Computed values

Ac2CuO4 (I4/mmm, No. 139)
functional: HSE06
computed bandgap: 1.75 eV

Cu2AlInO4 (R-3m), on the lattice of Cu2InGaO4
functional: r2SCAN+D3(BJ)-ATM
computed bandgap: 0.82 eV

As2BeCs4 (R-3m, No. 166), on the lattice of Cs4BeP2
functional: HSE06
computed bandgap: 1.65 eV

indium monoantimonide (InSb) (Cmcm, No. 63), +3.6% biaxial strain in the (010) plane
functional: r2SCAN-L
computed bandgap: 0.00 eV
expt.: unstrained InSb (sphalerite, F-43m): band gap = 0.17 eV (300 K, direct)

bismuth orthoniobate (BiNbO4) (C2/c, No. 15)
functional: r²SCAN
computed bandgap: 2.94 eV
expt.: BiNbO4 (phase not stated): band gap = 3.5 eV

AuBi (P4/mmm, No. 123)
functional: rSCAN
computed bandgap: 0.00 eV

Ag2NiSiTe4 (I-42m, No. 121)
functional: r²SCAN
computed bandgap: 0.00 eV

Ba2H3Cl (P-3m1)
functional: r²SCAN
computed bandgap: 2.56 eV